The (0001) surface of Cr5Ge3C [P6_3/mcm] was studied in r2SCAN, where its S adsorption energy (r2SCAN) equals -1.37 eV.